{"compound": "tetragonal AlInAs₂(112) [zincblende (110)] deposited on tetragonal AlGaAs₂(100) [zincblende (110)], lattice match 3", "method": "r2SCAN+rVV10 with dielectric-dependent hybrid r2SCAN band edges", "remark": "not checked against measurements", "ΔEv (AlInAs₂ relative to AlGaAs₂) [eV]": 0.13, "ΔEc (AlInAs₂ relative to AlGaAs₂) [eV]": -0.14}
{"compound": "tetragonal BiOI(001) deposited on tetragonal LaOF(001)", "method": "r2SCAN+rVV10 with HSE06 band edges", "ΔEv (BiOI relative to LaOF) [eV]": 0.311, "ΔEc (BiOI relative to LaOF) [eV]": -4.07}
{"compound": "tetragonal InGaP₂(001) [zincblende (100)] deposited on cubic AlAs(100), lattice match 2", "method": "r2SCAN+rVV10 with dielectric-dependent hybrid r2SCAN band edges", "remark": "not checked against measurements", "ΔEv (InGaP₂ relative to AlAs) [eV]": 0.26, "ΔEc (InGaP₂ relative to AlAs) [eV]": -0.08}
{"compound": "cubic Lu₂O₃(110) deposited on cubic C(110)", "method": "r2SCAN+rVV10 with HSE06 band edges", "ΔEv (Lu₂O₃ relative to C) [eV]": -1.44, "ΔEc (Lu₂O₃ relative to C) [eV]": -1.03}
{"compound": "I4/mmm Nd2O2Te(103) on Pm-3m BaSnO3(110)", "method": "r2SCAN+rVV10 with HSE06 band edges", "remark": "4f levels left out", "ΔEv (Nd₂O₂Te relative to BaSnO₃) [eV]": 2.65, "ΔEc (Nd₂O₂Te relative to BaSnO₃) [eV]": 2.24}
{"compound": "P-3m1 AgScSe2(10-12) on R-3m Ba2PCl(0001)", "method": "r2SCAN+rVV10 with HSE06 band edges", "ΔEv (AgScSe₂ relative to Ba₂PCl) [eV]": -0.78, "ΔEc (AgScSe₂ relative to Ba₂PCl) [eV]": -1.25}
{"compound": "chalcopyrite CuInTe₂(110) deposited on chalcopyrite AgGaTe₂(110)", "method": "r2SCAN+rVV10 with dielectric-dependent hybrid r2SCAN band edges", "remark": "not checked against measurements", "ΔEv (CuInTe₂ relative to AgGaTe₂) [eV]": 0.26, "ΔEc (CuInTe₂ relative to AgGaTe₂) [eV]": -0.12}
{"compound": "tetragonal ZrO₂(001) deposited on orthorhombic Si₂N₂O(110)", "method": "r2SCAN+rVV10 with HSE06 band edges", "ΔEv (ZrO₂ relative to Si₂N₂O) [eV]": -1.49, "ΔEc (ZrO₂ relative to Si₂N₂O) [eV]": -2.45}
{"compound": "P-4m2 InGaSb2(100) [zincblende (110)] on F-43m CdSe(110)", "method": "r2SCAN+rVV10", "remark": "not checked against measurements", "ΔEv (InGaSb₂ relative to CdSe) [eV]": 1.37, "ΔEc (InGaSb₂ relative to CdSe) [eV]": 0.31}
{"compound": "orthorhombic GdAlO₃(100) deposited on tetragonal HfO₂(001), lattice match 4", "method": "r2SCAN+rVV10 with HSE06 band edges", "remark": "4f levels left out", "ΔEv (GdAlO₃ relative to HfO₂) [eV]": 0.0584, "ΔEc (GdAlO₃ relative to HfO₂) [eV]": 0.590}
{"compound": "tetragonal CaMoO₄(001) deposited on trigonal Ge₂Sb₂Te₅(0001)", "method": "r2SCAN+rVV10 with HSE06 band edges", "ΔEv (CaMoO₄ relative to Ge₂Sb₂Te₅) [eV]": -3.56, "ΔEc (CaMoO₄ relative to Ge₂Sb₂Te₅) [eV]": 0.93}
{"compound": "trigonal La₂O₃(0001) deposited on hexagonal WSe₂(0001)", "method": "r2SCAN+rVV10 with HSE06 band edges", "ΔEv (La₂O₃ relative to WSe₂) [eV]": -1.57, "ΔEc (La₂O₃ relative to WSe₂) [eV]": 2.29}